r2SCAN+rVV10 gives TaNbTe<sub>4</sub> in No. 187 a Fermi-level DOS projected onto Ta 5d orbitals (per eV per Ta atom) of 0.83, a Fermi-level DOS projected onto Nb 4d orbitals (per eV per Nb atom) of 0.58, a Fermi-level DOS projected onto Te 5s orbitals (per eV per Te atom) of 0.007 and a Fermi-level DOS projected onto Te 5p orbitals (per eV per Te atom) of 0.14.
r2SCAN gives LaCo<sub>2</sub>Zn in No. 51 a Fermi-level DOS projected onto La 5d orbitals (per eV per La atom) of 0.59, a Fermi-level DOS projected onto La 4f orbitals (per eV per La atom) of 0.075, a Fermi-level DOS projected onto Co 3d orbitals (per eV per Co atom) of 0.34 and a Fermi-level DOS projected onto Zn 3d orbitals (per eV per Zn atom) of 0.008.
r2SCAN gives orthorhombic MnCoGe a Fermi-level DOS projected onto Mn 3d orbitals (per eV per Mn atom) of 0.094, a Fermi-level DOS projected onto Co 3d orbitals (per eV per Co atom) of 0.19, a Fermi-level DOS projected onto Ge 4s orbitals (per eV per Ge atom) of 0.020 and a Fermi-level DOS projected onto Ge 4p orbitals (per eV per Ge atom) of 0.14.
r2SCAN gives La<sub>5</sub>Rh<sub>2</sub>Ga in No. 140 a Fermi-level DOS projected onto La 5d orbitals (per eV per La atom) of 0.95, a Fermi-level DOS projected onto La 4f orbitals (per eV per La atom) of 0.11, a Fermi-level DOS projected onto Rh 4d orbitals (per eV per Rh atom) of 0.27, a Fermi-level DOS projected onto Ga 4s orbitals (per eV per Ga atom) of 0.028 and a Fermi-level DOS projected onto Ga 4p orbitals (per eV per Ga atom) of 0.69.
r2SCAN gives Ti<sub>4</sub>Ru in No. 166 a Fermi-level DOS projected onto Ti 3d orbitals (per eV per Ti atom) of 0.89 and a Fermi-level DOS projected onto Ru 4d orbitals (per eV per Ru atom) of 0.17.
r2SCAN predicts that WPd<sub>3</sub> in No. 59 has a Fermi-level DOS projected onto W 5d orbitals (per eV per W atom) of 1.26 and a Fermi-level DOS projected onto Pd 4d orbitals (per eV per Pd atom) of 0.28.
r2SCAN predicts that Am in P63/mmc has a Fermi-level DOS projected onto Am 6d orbitals (per eV per Am atom) of 0.61 and a Fermi-level DOS projected onto Am 5f orbitals (per eV per Am atom) of 0.33.
r2SCAN gives MnRh6Pd in P4/mmm a Fermi-level DOS projected onto Mn 3d orbitals (per eV per Mn atom) of 0.77, a Fermi-level DOS projected onto Rh 4d orbitals (per eV per Rh atom) of 1.55 and a Fermi-level DOS projected onto Pd 4d orbitals (per eV per Pd atom) of 0.90.
r2SCAN+rVV10 predicts that SbAs (antimony arsenide) in No. 12 has a Fermi-level DOS projected onto Sb 5s orbitals (per eV per Sb atom) of 0.008, a Fermi-level DOS projected onto Sb 5p orbitals (per eV per Sb atom) of 0.044, a Fermi-level DOS projected onto As 4s orbitals (per eV per As atom) of 0.005 and a Fermi-level DOS projected onto As 4p orbitals (per eV per As atom) of 0.030.
r2SCAN gives EuY2Cu2Al7 in R-3m a Fermi-level DOS projected onto Eu 5d orbitals (per eV per Eu atom) of 0.54, a Fermi-level DOS projected onto Eu 4f orbitals (per eV per Eu atom) of 1.05, a Fermi-level DOS projected onto Y 4d orbitals (per eV per Y atom) of 0.96, a Fermi-level DOS projected onto Cu 3d orbitals (per eV per Cu atom) of 0.072 and a Fermi-level DOS projected onto Al 3p orbitals (per eV per Al atom) of 0.26.
r2SCAN predicts that YRh<sub>6</sub>Ge<sub>3</sub>Si in No. 187 has a Fermi-level DOS projected onto Y 4d orbitals (per eV per Y atom) of 0.32, a Fermi-level DOS projected onto Rh 4d orbitals (per eV per Rh atom) of 0.43, a Fermi-level DOS projected onto Ge 4s orbitals (per eV per Ge atom) of 0.035, a Fermi-level DOS projected onto Ge 4p orbitals (per eV per Ge atom) of 0.14 and a Fermi-level DOS projected onto Si 3p orbitals (per eV per Si atom) of 0.13.
r2SCAN gives LaCoSiN in No. 129 a Fermi-level DOS projected onto La 5d orbitals (per eV per La atom) of 0.33, a Fermi-level DOS projected onto La 4f orbitals (per eV per La atom) of 0.064, a Fermi-level DOS projected onto Co 3d orbitals (per eV per Co atom) of 0.58, a Fermi-level DOS projected onto Si 3p orbitals (per eV per Si atom) of 0.16 and a Fermi-level DOS projected onto N 2p orbitals (per eV per N atom) of 0.15.